{"compound": "AuBe₃Sc₃Si₂", "space_group": "P6̄, no. 174", "method": "r²SCAN", "unit cell volume [Å³]": 139.2, "number of formula units Z": 1, "volume per atom [Å³]": 15.47}